Simulation summary

With DFT-r2SCAN, we obtain for monoclinic LiY3Si2O8F2 [C2/c] (remark: without LO-TO splitting) an ω_max(Γ) of 989 1/cm. Calculations on a nearest-neighbor Cl_{C}–F_{i} pair in 4H-SiC with DFT-r2SCAN yield a pairing energy (Cl_{C}³⁺ + F_{i}⁻ -> (Cl_{C}–F_{i})²⁺, positive = bound) of 2.10 eV, a pairing energy (Cl_{C}²⁺ + F_{i}⁻ -> (Cl_{C}–F_{i})⁺, positive = bound) of 1.67 eV, a pairing energy (Cl_{C}⁺ + F_{i}⁻ -> (Cl_{C}–F_{i})⁰, positive = bound) of 1.36 eV and a pairing energy (Cl_{C}⁰ + F_{i}⁻ -> (Cl_{C}–F_{i})⁻, positive = bound) of 0.92 eV. Calculations on Rb3BP2 [C2/c] with r2SCAN+rVV10 yield an E_f of -0.54 eV atom⁻¹. Calculations on orthorhombic Ti2CuB2 [Cmmm] with DFT-r2SCAN yield a lowest ω_opt(Γ) (< 0 if imaginary) of 189.2 1/cm. With DFT-r2SCAN, we obtain for orthorhombic HfNbSi2 [Pmc21] a maximum ρλ over the transport axes of 22.4 ×10⁻¹⁶ Ω m². With DFT-r2SCAN, we obtain for the (101) surface of TbRh2Si2 [I4/mmm] (ending in half a plane of Tb over Rh) a surface energy σ of 2.11 J/m². With DFT-HSE06, we obtain for C_{i} in Al0.5N0.5 glass (averaged over sites) (remark: this method failed its lab check in oxides; a learned potential made the glass) an ε(+/2+) − E_v of 1.92 eV, an E_c − ε(+/2+) of 1.60 eV, an ε(0/+) − E_v of 1.83 eV, an E_c − ε(0/+) of 1.69 eV, an ε(-/0) − E_v of 2.40 eV and an E_c − ε(-/0) of 1.12 eV. Calculations on p-type carriers in orthorhombic FeS2 with HSE06 + spin-orbit coupling yield a thermopower at 600 K for a doping level of 1e+18 cm⁻³ of 594 μV/K, a thermopower at 600 K for a doping level of 1e+19 cm⁻³ of 397 μV/K, a thermopower at 600 K for a doping level of 1e+20 cm⁻³ of 209 μV/K and a thermopower at 600 K for a doping level of 1e+21 cm⁻³ of 81 μV/K. With RPA@r2SCAN, we obtain for tetragonal V7Ag [I4/mmm] an E_f of 0.11 eV atom⁻¹. With r2SCAN + spin-orbit coupling, we obtain for electrons in the conduction band of triclinic SrS2O7 [P-1] a thermopower at 900 K for a doping level of 1e+18 cm⁻³ of -579 μV/K, a thermopower at 900 K for a doping level of 1e+19 cm⁻³ of -382 μV/K, a thermopower at 900 K for a doping level of 1e+20 cm⁻³ of -193 μV/K and a thermopower at 900 K for a doping level of 1e+21 cm⁻³ of -45 μV/K. Calculations on orthorhombic Mn3Zn11 [Immm] (-2% (001) biaxial strain) with DFT-PBEsol yield a magnetization M of 0.56 μB/atom. Calculations on monoclinic NaC6O2Br4 [P21/c] (300 K) with r2SCAN+rVV10 yield a phonon frequency below which 50% of the heat is carried of 43 1/cm and a phonon frequency below which 90% of the heat is carried of 117 1/cm. Calculations on spinel CuHf2S4 with DFT-r2SCAN yield an interband ε_2 at 0.5 eV of 6.3, an interband ε_2 at 0.75 eV of 1.9, an interband ε_2 at 1 eV of 1.7, an interband ε_2 at 1.25 eV of 2.1, an interband ε_2 at 1.5 eV of 0.44 and an interband ε_2 at 2 eV of 5.1. Calculations on monoclinic C6H18Si2Po [C2/c] with rVV10 yield an E_f of -0.22 eV atom⁻¹. Calculations on monoclinic NaLi2Sb3S6 [C2/m] with r2SCAN shifted to the HSE06 gap yield a long-wavelength refractive index of 3.10, an ε_∞ of 9.63, a refractive index at a wavelength of 589 nm of 3.71, a birefringence in the long-wavelength limit of 0.314, a birefringence at 589 nm of 0.774 and a direct absorption onset at α = 1 μm⁻¹ of 1.84 eV. With r2SCAN+U, we obtain for monoclinic YbNiO3 [P21/c] a magnetization M of 0.00 μB/atom. With r2SCAN+rVV10 with HSE06 band edges, we obtain for a RbLaS2(10-14) (R-3m)/Ca4P2O(001) (I4/mmm) heterostructure a ΔE_v (RbLaS2 relative to Ca4P2O) of -1.60 eV and a ΔE_c (RbLaS2 relative to Ca4P2O) of -0.205 eV. With r2SCANh, we obtain for rhombohedral ordered BaHg3Zr0.5Ti3.5O12 [R3] a volume per atom of 12.0 Å³/atom. With DFT-HSE06, we obtain for Sn vacancy in β-SnSe [Cmcm] (remark: By its imaginary polar vibration the perfect crystal would distort at 0 K, and these numbers are for the undistorted form) an ε(-/0) − E_v of 0.00 eV, an E_c − ε(-/0) of 0.48 eV, an ε(2-/-) − E_v of 0.00 eV and an E_c − ε(2-/-) of 0.48 eV. Calculations on an InSe/WSTe van der Waals heterostructure with r2SCAN+rVV10 with HSE06 band edges (remark: this method failed a lab check: barrier for holes) yield a ΔE_v (WSTe relative to InSe) of 1.758 eV. With r2SCAN + spin-orbit coupling, we obtain for electrons in the conduction band of monoclinic Sr3Ga2P4 [C2/c] a thermopower at 300 K for a doping level of 1e+18 cm⁻³ of -495 μV/K, a thermopower at 300 K for a doping level of 1e+19 cm⁻³ of -304 μV/K, a thermopower at 300 K for a doping level of 1e+20 cm⁻³ of -161 μV/K and a thermopower at 300 K for a doping level of 1e+21 cm⁻³ of -76 μV/K. With PBEsol + spin-orbit coupling, we obtain for fcc Th a relative increase in electrical resistivity with temperature at 300 K of 0.34 % per K, a resistivity ρ at T = 77 K of 2.4 uOhm cm, an electrical resistivity ρ at 300 K of a 8 nm wire oriented along the most favourable of the three axes of 21 uOhm cm, a current-weighted electron mean free path at 300 K of 7.4 nm, a Drude scattering time τ at 300 K of 9.9 fs and a carrier thermal conductivity at 300 K according to the Wiedemann–Franz law of 66 W m-1 K-1. Calculations on monoclinic La3Ir2Cu4 [C2/m] with DFT-r2SCAN yield a reflectivity at 450 nm of 54 %, a reflectivity at 550 nm of 56 %, a reflectivity at 633 nm of 55 % and a reflectivity at 650 nm of 55 %. Calculations on monoclinic Tl(NH3)2Cl [C2/c] with r2SCAN+rVV10 yield an E_above_hull of 9 meV atom⁻¹, an atomisation energy per atom of 3.25 eV atom⁻¹, a mass density of 3.71 g/cm^3 and a formation energy E_f calculated with spin–orbit coupling (SOC) of -0.511 eV atom⁻¹.